{"formula": "Ba2La2GeS3", "sg": "Pmma", "xc": "r2SCAN+rVV10", "density ρ [g/cm^3]": 4.96, "decomposition energy (negative if stable) [meV per atom]": 54, "E_coh per atom [eV/atom]": 5.32, "density of states at the Fermi level [per eV per atom]": 0.12}